{"formula": "Zn2GeO4", "sg": "P4122", "case": "electrons", "xc": "HSE06 + spin-orbit coupling", "Seebeck coefficient α for a doping density of 1e+18/cm³ at 600 K [uV/K]": -419, "Seebeck coefficient α for a doping density of 1e+19/cm³ at 600 K [uV/K]": -228, "Seebeck coefficient α for a doping density of 1e+20/cm³ at 600 K [uV/K]": -78}
{"formula": "CdSiN2", "sg": "I-42d", "case": "holes", "xc": "HSE06 + spin-orbit coupling", "Seebeck coefficient α for a doping density of 1e+18/cm³ at 600 K [uV/K]": 750, "Seebeck coefficient α for a doping density of 1e+19/cm³ at 600 K [uV/K]": 552, "Seebeck coefficient α for a doping density of 1e+20/cm³ at 600 K [uV/K]": 357, "Seebeck coefficient α for a doping density of 1e+21/cm³ at 600 K [uV/K]": 185}
{"formula": "potassium hydrogen carbonate (KHCO₃)", "sg": "#14", "case": "n-type carriers", "xc": "r2SCAN + spin-orbit coupling", "Seebeck coefficient α for a doping density of 1e+18/cm³ at 600 K [uV/K]": -586, "Seebeck coefficient α for a doping density of 1e+19/cm³ at 600 K [uV/K]": -388, "Seebeck coefficient α for a doping density of 1e+20/cm³ at 600 K [uV/K]": -201, "Seebeck coefficient α for a doping density of 1e+21/cm³ at 600 K [uV/K]": -85}
{"formula": "InGaAlSb₃", "sg": "#44", "case": "n-type carriers", "xc": "HSE06 + spin-orbit coupling", "Seebeck coefficient α for a doping density of 1e+18/cm³ at 600 K [uV/K]": -355, "Seebeck coefficient α for a doping density of 1e+19/cm³ at 600 K [uV/K]": -238, "Seebeck coefficient α for a doping density of 1e+20/cm³ at 600 K [uV/K]": -149}
{"formula": "LiBa₂GaS₄", "sg": "#11", "case": "hole carriers", "xc": "r2SCAN + spin-orbit coupling", "Seebeck coefficient α for a doping density of 1e+18/cm³ at 600 K [uV/K]": 635, "Seebeck coefficient α for a doping density of 1e+19/cm³ at 600 K [uV/K]": 437, "Seebeck coefficient α for a doping density of 1e+20/cm³ at 600 K [uV/K]": 244, "Seebeck coefficient α for a doping density of 1e+21/cm³ at 600 K [uV/K]": 77}
{"formula": "Ba2MgS3", "sg": "Pnma", "case": "electrons", "xc": "r2SCAN + spin-orbit coupling", "Seebeck coefficient α for a doping density of 1e+18/cm³ at 600 K [uV/K]": -495, "Seebeck coefficient α for a doping density of 1e+19/cm³ at 600 K [uV/K]": -299, "Seebeck coefficient α for a doping density of 1e+20/cm³ at 600 K [uV/K]": -125}
{"formula": "zinc orthosilicate-I", "case": "n-type carriers", "xc": "HSE06 + spin-orbit coupling", "Seebeck coefficient α for a doping density of 1e+18/cm³ at 600 K [uV/K]": -465, "Seebeck coefficient α for a doping density of 1e+19/cm³ at 600 K [uV/K]": -270, "Seebeck coefficient α for a doping density of 1e+20/cm³ at 600 K [uV/K]": -104}
{"formula": "BaCaMgBi₂", "sg": "#36", "case": "n-type carriers", "xc": "r2SCAN + spin-orbit coupling", "remark": "The undoped crystal's own electrons and holes change the coefficient by 10 μV/K or more up to 10¹⁸ per cm³ at 300 K, up to 10¹⁹ at 600 K and up to 10²⁰ at 900 K, and the second set's often at heavier doping and lower temperature too. Those values hang on the gap, and on giving electrons and holes the same relaxation time. r2SCAN usually makes a gap too narrow. HSE06 gives these bands a gap of 0.11 eV", "Seebeck coefficient α for a doping density of 1e+19/cm³ at 600 K [uV/K]": -135, "Seebeck coefficient α for a doping density of 1e+20/cm³ at 600 K [uV/K]": -112, "Seebeck coefficient α for a doping density of 1e+21/cm³ at 600 K [uV/K]": -51}
{"formula": "IGZO (ZnInGaO₄)", "sg": "#160", "case": "hole carriers", "xc": "HSE06 + spin-orbit coupling", "Seebeck coefficient α for a doping density of 1e+18/cm³ at 600 K [uV/K]": 760, "Seebeck coefficient α for a doping density of 1e+19/cm³ at 600 K [uV/K]": 562, "Seebeck coefficient α for a doping density of 1e+20/cm³ at 600 K [uV/K]": 365, "Seebeck coefficient α for a doping density of 1e+21/cm³ at 600 K [uV/K]": 178}
{"formula": "Ag2InAlSe4", "sg": "I-4", "case": "electrons", "xc": "r2SCAN + spin-orbit coupling", "Seebeck coefficient α for a doping density of 1e+18/cm³ at 600 K [uV/K]": -327, "Seebeck coefficient α for a doping density of 1e+19/cm³ at 600 K [uV/K]": -150, "Seebeck coefficient α for a doping density of 1e+20/cm³ at 600 K [uV/K]": -48}
{"formula": "La3AgGeS7", "sg": "P63", "case": "electrons", "xc": "r2SCAN + spin-orbit coupling", "Seebeck coefficient α for a doping density of 1e+18/cm³ at 600 K [uV/K]": -651, "Seebeck coefficient α for a doping density of 1e+19/cm³ at 600 K [uV/K]": -453, "Seebeck coefficient α for a doping density of 1e+20/cm³ at 600 K [uV/K]": -257, "Seebeck coefficient α for a doping density of 1e+21/cm³ at 600 K [uV/K]": -83}
{"formula": "silicon monotelluride (SiTe)", "sg": "#36", "case": "hole carriers", "xc": "HSE06 + spin-orbit coupling", "Seebeck coefficient α for a doping density of 1e+18/cm³ at 600 K [uV/K]": 675, "Seebeck coefficient α for a doping density of 1e+19/cm³ at 600 K [uV/K]": 478, "Seebeck coefficient α for a doping density of 1e+20/cm³ at 600 K [uV/K]": 287, "Seebeck coefficient α for a doping density of 1e+21/cm³ at 600 K [uV/K]": 120}
{"formula": "potassium carbodiimide (K₂CN₂)", "sg": "#12", "case": "hole carriers", "xc": "r2SCAN + spin-orbit coupling", "Seebeck coefficient α for a doping density of 1e+18/cm³ at 600 K [uV/K]": 825, "Seebeck coefficient α for a doping density of 1e+19/cm³ at 600 K [uV/K]": 626, "Seebeck coefficient α for a doping density of 1e+20/cm³ at 600 K [uV/K]": 428, "Seebeck coefficient α for a doping density of 1e+21/cm³ at 600 K [uV/K]": 232}
{"formula": "CuHg2AlSe4", "sg": "I-4", "case": "holes", "xc": "HSE06 + spin-orbit coupling", "Seebeck coefficient α for a doping density of 1e+18/cm³ at 600 K [uV/K]": 631, "Seebeck coefficient α for a doping density of 1e+19/cm³ at 600 K [uV/K]": 434, "Seebeck coefficient α for a doping density of 1e+20/cm³ at 600 K [uV/K]": 248, "Seebeck coefficient α for a doping density of 1e+21/cm³ at 600 K [uV/K]": 111}
{"formula": "CsCl-type IrAl", "case": "hole carriers", "xc": "HSE06 + spin-orbit coupling", "Seebeck coefficient α for a doping density of 1e+18/cm³ at 600 K [uV/K]": -6, "Seebeck coefficient α for a doping density of 1e+19/cm³ at 600 K [uV/K]": -6, "Seebeck coefficient α for a doping density of 1e+20/cm³ at 600 K [uV/K]": -6, "Seebeck coefficient α for a doping density of 1e+21/cm³ at 600 K [uV/K]": -5}
{"formula": "lead sulphide (PbS)", "sg": "#62", "case": "n-type carriers", "xc": "r2SCAN + spin-orbit coupling", "remark": "The undoped crystal's own electrons and holes change the coefficient by 10 μV/K or more up to 10¹⁸ per cm³ at 900 K, and the second set's often at heavier doping and lower temperature too. Those values hang on the gap, and on giving electrons and holes the same relaxation time. r2SCAN usually makes a gap too narrow. HSE06 gives these bands a gap of 1.31 eV", "Seebeck coefficient α for a doping density of 1e+18/cm³ at 600 K [uV/K]": -570, "Seebeck coefficient α for a doping density of 1e+19/cm³ at 600 K [uV/K]": -376, "Seebeck coefficient α for a doping density of 1e+20/cm³ at 600 K [uV/K]": -203, "Seebeck coefficient α for a doping density of 1e+21/cm³ at 600 K [uV/K]": -99}
{"formula": "sodium hexafluoroantimonate(V) (NaSbF₆)", "sg": "#225", "case": "hole carriers", "xc": "HSE06 + spin-orbit coupling", "remark": "The holes are so heavy that they may hop rather than move in bands, which the calculation assumes", "Seebeck coefficient α for a doping density of 1e+18/cm³ at 600 K [uV/K]": 884, "Seebeck coefficient α for a doping density of 1e+19/cm³ at 600 K [uV/K]": 685, "Seebeck coefficient α for a doping density of 1e+20/cm³ at 600 K [uV/K]": 487, "Seebeck coefficient α for a doping density of 1e+21/cm³ at 600 K [uV/K]": 288}
{"formula": "Ca₅(BO₃)₃F", "sg": "#8", "case": "n-type carriers", "xc": "HSE06 + spin-orbit coupling", "Seebeck coefficient α for a doping density of 1e+18/cm³ at 600 K [uV/K]": -512, "Seebeck coefficient α for a doping density of 1e+19/cm³ at 600 K [uV/K]": -316, "Seebeck coefficient α for a doping density of 1e+20/cm³ at 600 K [uV/K]": -138}
{"formula": "Na₃RhH₆", "sg": "#62", "case": "hole carriers", "xc": "r2SCAN + spin-orbit coupling", "remark": "The holes are so heavy that they may hop rather than move in bands, which the calculation assumes", "Seebeck coefficient α for a doping density of 1e+18/cm³ at 600 K [uV/K]": 854, "Seebeck coefficient α for a doping density of 1e+19/cm³ at 600 K [uV/K]": 657, "Seebeck coefficient α for a doping density of 1e+20/cm³ at 600 K [uV/K]": 458, "Seebeck coefficient α for a doping density of 1e+21/cm³ at 600 K [uV/K]": 258}
{"formula": "BaAu2SnSeS3", "sg": "P1", "case": "electrons", "xc": "r2SCAN + spin-orbit coupling", "remark": "The undoped crystal's own electrons and holes change the coefficient by 10 μV/K or more up to 10¹⁸ per cm³ at 900 K, and the second set's often at heavier doping and lower temperature too. Those values hang on the gap, and on giving electrons and holes the same relaxation time. r2SCAN usually makes a gap too narrow. HSE06 gives these bands a gap of 1.42 eV", "Seebeck coefficient α for a doping density of 1e+18/cm³ at 600 K [uV/K]": -482, "Seebeck coefficient α for a doping density of 1e+19/cm³ at 600 K [uV/K]": -289, "Seebeck coefficient α for a doping density of 1e+20/cm³ at 600 K [uV/K]": -133, "Seebeck coefficient α for a doping density of 1e+21/cm³ at 600 K [uV/K]": -73}
{"formula": "Bi₂GeSe₄", "sg": "#166", "case": "hole carriers", "xc": "HSE06 + spin-orbit coupling", "Seebeck coefficient α for a doping density of 1e+18/cm³ at 600 K [uV/K]": 340, "Seebeck coefficient α for a doping density of 1e+19/cm³ at 600 K [uV/K]": 366, "Seebeck coefficient α for a doping density of 1e+20/cm³ at 600 K [uV/K]": 234, "Seebeck coefficient α for a doping density of 1e+21/cm³ at 600 K [uV/K]": 112}
{"formula": "Ca₂ZrTiO₆", "sg": "#14", "case": "hole carriers", "xc": "HSE06 + spin-orbit coupling", "Seebeck coefficient α for a doping density of 1e+18/cm³ at 600 K [uV/K]": 842, "Seebeck coefficient α for a doping density of 1e+19/cm³ at 600 K [uV/K]": 644, "Seebeck coefficient α for a doping density of 1e+20/cm³ at 600 K [uV/K]": 447, "Seebeck coefficient α for a doping density of 1e+21/cm³ at 600 K [uV/K]": 263}
{"formula": "RhSnS", "sg": "#14", "case": "hole carriers", "xc": "HSE06 + spin-orbit coupling", "Seebeck coefficient α for a doping density of 1e+18/cm³ at 600 K [uV/K]": 416, "Seebeck coefficient α for a doping density of 1e+19/cm³ at 600 K [uV/K]": 397, "Seebeck coefficient α for a doping density of 1e+20/cm³ at 600 K [uV/K]": 216, "Seebeck coefficient α for a doping density of 1e+21/cm³ at 600 K [uV/K]": 75}
{"formula": "germanium(II) oxide (GeO)", "sg": "#31", "case": "n-type carriers", "xc": "r2SCAN + spin-orbit coupling", "Seebeck coefficient α for a doping density of 1e+18/cm³ at 600 K [uV/K]": -610, "Seebeck coefficient α for a doping density of 1e+19/cm³ at 600 K [uV/K]": -412, "Seebeck coefficient α for a doping density of 1e+20/cm³ at 600 K [uV/K]": -221, "Seebeck coefficient α for a doping density of 1e+21/cm³ at 600 K [uV/K]": -72}